Computed values

Task: estimate the r²SCAN result for ordered Li2Zr0.5Ti0.5N2 (space group P-3m1, No. 164).
Answer: unit cell volume (10 atoms) 94.40 Å³

Task: estimate the PBEsol result for PtInAl (space group F-43m, No. 216).
Answer: unit cell volume (12 atoms) 233.3 Å³ and volume per atom 19.45 Å³

Q: What does r2SCAN+rVV10 give for Zr3MoO9 (space group P-3)?
A: The unit cell volume (Z = 2) is 386.6 Å³ and the volume per atom is 14.87 Å³.

Q: What does LDA give for Ga2Te3 (space group Cc, No. 9)?
A: The unit cell volume (Z = 4) is 598.9 Å³ and the volume per atom is 29.94 Å³.

Q: What does r²SCAN give for WTaN2 (space group P3m1, No. 156)?
A: The unit cell volume (Z = 1) is 49.56 Å³.

Q: What does PBE give for ZrRh3C (space group Pm-3m, No. 221)?
A: The unit cell volume is 70.15 Å³, the number of formula units Z is 1 and the volume per atom is 14.03 Å³.

Q: What does r²SCAN give for Ni3PdO (space group Pm-3m, No. 221)?
A: The unit cell volume is 55.40 Å³, the number of formula units Z is 1 and the volume per atom is 11.08 Å³.

Q: What does r²SCAN give for ordered Hf1.5Zr1.5TaN (space group Fmmm, No. 69)?
A: The unit cell volume is 713.0 Å³ and the number of atoms in the cell is 40.